According to DFT-r2SCAN, LaMgIn (Imma) has a n(La 5d) per atom summed over filled states of 2.4, an EF-referenced center of mass of the occupied La 5d partial DOS of -1.45 eV, a n(La 4f) per atom summed over filled states of 0.1, an EF-referenced center of mass of the occupied La 4f partial DOS of -0.91 eV, a n(In 5s) per atom summed over filled states of 1.3 and an EF-referenced center of mass of the occupied In 5s partial DOS of -5.54 eV.

According to r2SCAN+rVV10, NaAg₂SbBr₈ (P2/m) has a n(Ag 4d) per atom summed over filled states of 9.7, an EF-referenced center of mass of the occupied Ag 4d partial DOS of -3.04 eV, a n(Sb 5s) per atom summed over filled states of 1.7, an EF-referenced center of mass of the occupied Sb 5s partial DOS of -9.20 eV, a n(Sb 5p) per atom summed over filled states of 2.2 and a n(Br 4p) per atom summed over filled states of 5.4.

At the DFT-r2SCAN level, MgIn₆Sn₂ (P3̄m1) shows a n(In 5s) per atom summed over filled states of 1.4, an EF-referenced center of mass of the occupied In 5s partial DOS of -4.53 eV, a n(In 5p) per atom summed over filled states of 1.8, an EF-referenced center of mass of the occupied In 5p partial DOS of -3.58 eV, a n(Sn 5s) per atom summed over filled states of 1.5 and an EF-referenced center of mass of the occupied Sn 5s partial DOS of -6.88 eV.

At the DFT-r2SCAN level, Mg₄Ga₂Sn₃ (P1̄) shows a n(Sn 5p) per atom summed over filled states of 3.2 and an EF-referenced center of mass of the occupied Sn 5p partial DOS of -2.99 eV.